First-principles data

* CrRh$_5$ [Cmmm]: PET-OMat-S (machine-learned potential) volume of the conventional unit cell (Z = 2) 164.3 Å³, volume per atom 13.69 Å³
* Ba2RuTlO6 [Fm-3m]: MACE-MPA-0 (machine-learned potential) (remark: not the ground state) cell volume (40 atoms) 608.0 Å³
* Ge$_4$Si$_3$C [R3m]: r2SCAN volume of the unit cell (hexagonal axes) 455.5 Å³, number of atoms in the cell 24
* alpha-copper pyroarsenate: r2SCAN+U volume of the conventional unit cell 551.3 Å³, number of atoms in the cell 44, volume per atom 12.53 Å³
* Y$_4$PtAg$_3$ [Pmm2]: r2SCAN unit-cell volume 191.8 Å³, number of atoms in the cell 8, volume per atom 23.97 Å³
* gamma-tin nitride: PBE unit-cell volume 762.7 Å³, number of atoms in the cell 56
* A15 Nb$_3$Au: OFR2 unit cell volume (Z = 2) 140.3 Å³
* NiAgCuAl [Pmmm]: PBEsol conventional cell volume 51.87 Å³, number of formula units Z 1, volume per atom 12.97 Å³
* Y$_4$Hf$_3$O$_{12}$ [P$\bar{1}$]: r2SCAN unit-cell volume (19 atoms) 249.7 Å³
* Y$_4$Ir$_7$Ge$_6$ [Im$\bar{3}$m]: r2SCAN unit cell volume 584.1 Å³, number of atoms in the cell 34
* hexagonal MnPtGa [P6$_3$/mmc]: optB88-vdW volume of the unit cell 89.05 Å³, number of formula units Z 2, volume per atom 14.84 Å³
* Tl$_2$Ba$_2$O$_5$ [Ima2]: r2SCAN conventional cell volume 656.6 Å³, number of atoms in the cell 36
* SrCu$_2$SiSe$_4$ [I222]: LDA volume of the conventional unit cell (16 atoms) 344.1 Å³
* KUOsO$_6$ [P4/nmm]: r2SCAN volume of the conventional unit cell (18 atoms) 260.5 Å³
* Ti$_5$Zn$_2$Al [P4/mmm]: r2SCAN unit-cell volume 129.3 Å³, number of atoms in the cell 8
* Nb$_4$Cr [R$\bar{3}$m]: HSE06 unit cell volume (hexagonal axes) 248.0 Å³, number of atoms in the cell 15, volume per atom 16.53 Å³
* PbTeS4 [P2/m]: r2SCAN+D3(BJ) unit cell volume (Z = 1) 145.1 Å³
* ZrTi7V16O56 [R-3]: r2SCAN volume of the conventional unit cell (hexagonal axes, 240 atoms) 3730 Å³, volume per atom 15.54 Å³
* In2Ga2AlN5 [R3m]: LDA conventional cell volume (hexagonal axes) 377.5 Å³, number of formula units Z 3
* MgBe$_2$N$_2$ [P$\bar{3}$m1]: r2SCAN unit cell volume (5 atoms) 37.86 Å³
* Sr$_2$CaO$_3$ [Fddd]: r2SCAN conventional cell volume (96 atoms) 1539 Å³, volume per atom 16.03 Å³
* NiIr$_2$Zn [P4/mmm]: r2SCAN cell volume 52.76 Å³, number of atoms in the cell 4
* LiHg$_2$TlSe$_4$ [I$\bar{4}$2m]: TM conventional cell volume 446.5 Å³, number of formula units Z 2
* TaTc2Si [Cmcm]: r2SCAN volume of the conventional unit cell (Z = 4) 233.3 Å³
* MgCdSiGeO6 [R3]: SevenNet-0 (machine-learned potential) cell volume (hexagonal axes) 292.1 Å³, number of formula units Z 3, volume per atom 9.737 Å³
* B1 lanthanum phosphide: PBE unit cell volume (Z = 4) 221.3 Å³
* Al$_2$SiO$_5$ [Pnnm]: PET-MAD-S 1.6 (machine-learned potential) volume of the conventional unit cell 342.8 Å³, number of atoms in the cell 32
* Ca3Au2C16 [P6/mmm]: r2SCAN unit cell volume (Z = 1) 263.8 Å³
* RaAlInBr$_6$ [R3]: rVV10 volume of the unit cell (hexagonal axes, Z = 3) 1009 Å³, volume per atom 37.38 Å³
* tantalum diarsenide [C2/m]: PBEsol volume of the unit cell 212.4 Å³, number of atoms in the cell 12
* Sc$_3$AlO$_6$ [R3]: SevenNet-l3i5 (machine-learned potential) unit cell volume (hexagonal axes) 332.5 Å³, number of atoms in the cell 30, volume per atom 11.08 Å³
* tetragonal Bi$_{2}$Cd$_{2}$KNa [P4mm, tetragonal]: r2SCAN volume of the conventional unit cell 191.2 Å³, number of formula units Z 1, volume per atom 31.87 Å³